Calculated properties

Pd2NiSn4 (R-3m); GGA-PBEsol; cell volume V (hexagonal axes) 417.7 Å³; number of atoms in the cell 21
Pt$_{2}$HgCd (P4/mmm); r2SCAN meta-GGA; volume of the conventional unit cell 69.12 Å³; number of formula units Z 1
CoNiGe2 (Pmn21); PET-OMAD-S (machine-learned potential); volume of the unit cell (8 atoms) 103.1 Å³
platinum dioxide (PtO$_{2}$) (Pa-3); r2SCAN meta-GGA; cell volume (12 atoms) 119.0 Å³; volume per atom 9.920 Å³
Cs$_{2}$SnH$_{6}$ (Fm-3m); r2SCAN+SOC; cell volume (Z = 4) 715.1 Å³
V3MoRu2 (Cmmm); r2SCAN meta-GGA; cell volume (Z = 4) 326.9 Å³
LiSnBr$_{3}$ (P2$_{1}$/m); GGA-PBEsol; unit-cell volume (10 atoms) 310.5 Å³
Ni2CoWO6 (nickel cobalt tungsten oxide) (#146); r2SCAN meta-GGA; volume of the conventional unit cell (hexagonal axes) 307.5 Å³; number of atoms in the cell 30
Sc$_{4}$C$_{2}$BiS (P-6m2); r2SCAN meta-GGA; cell volume 136.6 Å³; number of formula units Z 1; volume per atom 17.08 Å³
monoclinic boron sulfide (P2$_{1}$/c); AM05 (remark: it relaxed far from the starting structure); unit cell volume (40 atoms) 2042 Å³; volume per atom 51.04 Å³
AgAuSSe (R3m); r2SCAN meta-GGA; unit-cell volume (hexagonal axes, 12 atoms) 286.5 Å³
ε-dititanium nitride; r2SCAN meta-GGA; unit cell volume (6 atoms) 73.62 Å³; volume per atom 12.27 Å³
Cu$_{2}$InGaO$_{4}$ (P-6m2); GGA-PBEsol; unit cell volume 196.1 Å³; number of atoms in the cell 16
aluminum arsenide (AlAs); GGA-PBEsol; conventional cell volume (8 atoms) 183.3 Å³
ordered Sn$_{0.25}$Si$_{0.75}$ (Pmmn); GFN1-xTB (tight binding); unit cell volume (8 atoms) 193.2 Å³
CsMnICl$_{6}$ (C2); r2SCAN+U+rVV10; conventional cell volume (18 atoms) 565.7 Å³; volume per atom 31.43 Å³